Task: estimate the r²SCAN+rVV10 result for B8Se12S3I6 in P63/m.
Answer: volume 28.4 Å³/atom

When Ti (P63/mmc) is measured, the shear modulus is 43.8 GPa (293 K). When Ti (hcp, P63/mmc) is measured, the Young's modulus is 117 GPa.
Task: estimate the GFN1-xTB (tight binding) result for fcc Ti.
Answer: Hill shear modulus 61.62 GPa, modulus of elasticity (Hill average) 163.0 GPa, elastic modulus C11 222.3 GPa, elastic modulus C12 118.4 GPa and elastic modulus C44 69.03 GPa